Computed values

Pb2ZrRuO6 (P4/mmm, no. 123) was studied in LAK (remark: doubtful; another spin order may be lower), where its magnetic moment equals 2.14 μB/formula unit.
Within GGA-PBEsol, CrGaV2O8 (C2/m, no. 12) (remark: another spin order may be lower) is found to have a magnetic moment of 3.0 μB/formula unit.